Crystal, Space group, Method, Remark, Distance to the convex hull [meV atom⁻¹], Crystallographic density D_x [g/cm³]
K2NdYS4, P2/m, r²SCAN+rVV10, 4f levels left out, 5, 3.45